First-principles data

[r2SCAN+rVV10] Sr3Bi2Se6 (space group R-3m), at 300 K: 100 × F_cubic/F_harmonic at classical thermal displacements = 21, percentage contribution of four-phonon processes to the scattering of heat-carrying phonons = 10, wave-like tunneling share of κL in percent = 15
[r2SCAN+rVV10] K2SiP2 (space group Ibam, #72), at 300 K: 100 × F_cubic/F_harmonic at classical thermal displacements = 20, percentage contribution of four-phonon processes to the scattering of heat-carrying phonons = 10, wave-like tunneling share of κL in percent = 6
[r2SCAN meta-GGA] AgZnPS4 (space group I-4, #82), at 300 K: 100 × F_cubic/F_harmonic at classical thermal displacements = 18, percentage contribution of four-phonon processes to the scattering of heat-carrying phonons = 23, wave-like tunneling share of κL in percent = 5
[r2SCAN meta-GGA] Gd6WO12 (space group R-3, #148), at 300 K: 100 × F_cubic/F_harmonic at classical thermal displacements = 15, percentage contribution of four-phonon processes to the scattering of heat-carrying phonons = 8, wave-like tunneling share of κL in percent = 11
[r2SCAN+U] CaFeP2O7 (space group P-1, #2), at 300 K: 100 × F_cubic/F_harmonic at classical thermal displacements = 13, percentage contribution of four-phonon processes to the scattering of heat-carrying phonons = 17, wave-like tunneling share of κL in percent = 36
[r2SCAN meta-GGA] CaPdVO5 (space group P-1, #2), at 600 K: 100 × F_cubic/F_harmonic at classical thermal displacements = 22, percentage contribution of four-phonon processes to the scattering of heat-carrying phonons = 24, wave-like tunneling share of κL in percent = 32
[r2SCAN meta-GGA] MgZrO3 (space group R3c), at 600 K: 100 × F_cubic/F_harmonic at classical thermal displacements = 21, percentage contribution of four-phonon processes to the scattering of heat-carrying phonons = 7, wave-like tunneling share of κL in percent = 12
[r2SCAN+rVV10] In2AlAsSe3 (space group Cm, #8), at 600 K: 100 × F_cubic/F_harmonic at classical thermal displacements = 26, percentage contribution of four-phonon processes to the scattering of heat-carrying phonons = 28, wave-like tunneling share of κL in percent = 4
[r2SCAN+rVV10] MgAsS3 (space group C2/m, #12), at 300 K: 100 × F_cubic/F_harmonic at classical thermal displacements = 17, percentage contribution of four-phonon processes to the scattering of heat-carrying phonons = 5, wave-like tunneling share of κL in percent = 3
[r2SCAN meta-GGA] alpha-Bi2O3 (space group P21/c, #14), at 300 K: 100 × F_cubic/F_harmonic at classical thermal displacements = 17, percentage contribution of four-phonon processes to the scattering of heat-carrying phonons = 11, wave-like tunneling share of κL in percent = 21
[r2SCAN meta-GGA] Ba2Mn2OSe2F2 (space group I4/mmm), at 300 K: 100 × F_cubic/F_harmonic at classical thermal displacements = 20, percentage contribution of four-phonon processes to the scattering of heat-carrying phonons = 18, wave-like tunneling share of κL in percent = 8
[r2SCAN meta-GGA] SmZnPO (space group R-3m, #166), at 600 K: 100 × F_cubic/F_harmonic at classical thermal displacements = 26, percentage contribution of four-phonon processes to the scattering of heat-carrying phonons = 12, wave-like tunneling share of κL in percent = 5